1. rock salt magnesium sulphide: LDA (VWN) calculated minimum direct band gap 3.589 eV